Simulation summary

[MACE-MPA-0 (machine-learned potential)] AlB3P4 (space group P-43m): unit cell volume (8 atoms) = 106.8 Å³
[DFT (r2SCAN)] RuCu3Al4 (space group Cmmm): unit-cell volume (16 atoms) = 207.7 Å³, volume per atom = 12.98 Å³
[DFT (PBEsol)] Pt2NiAgCu8 (space group P2/m): volume of the conventional unit cell = 148.6 Å³, number of atoms in the cell = 12
[rigid-ion Morse (force field)] Zn2SnSiO6 (space group R3): unit cell volume (hexagonal axes) = 295.9 Å³, number of atoms in the cell = 30
[DFT (r2SCAN)] BaS2O6F2 (space group P-3m1): cell volume V = 182.1 Å³, number of atoms in the cell = 11
[DFT (PBEsol)] Ti3IrCo2 (space group P-3m1): unit cell volume = 161.7 Å³, number of formula units Z = 2
[DFT (PBE)] TiO (space group P-62m): unit cell volume (Z = 3) = 62.86 Å³
[hybrid DFT (HSE06)] TaW4 (space group I4/m): conventional cell volume (Z = 2) = 161.7 Å³
[hybrid DFT (HSE06)] IrPt3 (space group Cmmm): unit-cell volume = 118.6 Å³, number of formula units Z = 2, volume per atom = 14.83 Å³
[DFT (PBEsol)] FeCSe3 (space group R-3c): unit cell volume (hexagonal axes, 30 atoms) = 480.9 Å³
[MACE-MPA-0 (machine-learned potential)] Co3NiCu2Sn2 (space group Fmmm): unit cell volume (32 atoms) = 422.0 Å³
[DFT (r2SCAN)] Na3Os5Pb2 (space group P-3): volume of the conventional unit cell (Z = 6) = 1427 Å³
[DFT (r2SCAN)] Sr3Ga2S6 (space group I4/mmm): unit cell volume (Z = 2) = 526.3 Å³
[HSE06+D3(BJ)] AlSbSe3 (space group C2/m): cell volume V (Z = 4) = 523.5 Å³
[Stillinger-Weber (force field)] Cd3HgSeTe3 (space group P3m1): unit-cell volume (8 atoms) = 258.0 Å³
[DFT (r2SCAN)] Hf3ZrO8 (space group P1): unit-cell volume (12 atoms) = 134.3 Å³
[MS2] purple plague (AuAl2) (space group Fm-3m): volume of the conventional unit cell (Z = 4) = 217.6 Å³, volume per atom = 18.13 Å³
[r2SCAN+rVV10] Cs3Na3Bi2 (space group R-3m): unit cell volume (hexagonal axes) = 1129 Å³, number of formula units Z = 3
[MACE-MPA-0 (machine-learned potential)] Nb5Cu (space group Cmmm): volume of the unit cell = 206.9 Å³, number of formula units Z = 2
[DFT (r2SCAN)] GaZr2MoN5 (space group P1): unit cell volume (Z = 8) = 884.2 Å³
[r2SCAN+D3(BJ)] In2Al3P4Sb (space group R3m): unit cell volume (hexagonal axes) = 718.1 Å³, number of formula units Z = 3, volume per atom = 23.94 Å³
[r2SCAN+rVV10] WSnSSe2Te (space group P3m1): unit cell volume = 283.8 Å³, number of atoms in the cell = 12
[rVV10] As2SSe2 (space group R-3m): cell volume (hexagonal axes) = 348.7 Å³, number of formula units Z = 3
[PBE+U] CrSnO4 (space group P21/c): unit cell volume = 377.3 Å³, number of atoms in the cell = 24